1. Mn6GaSn2Si3 (Cmmm): GGA-PBEsol Sn–neighbour distance averaged over the 12 closest atoms 2.780 angstrom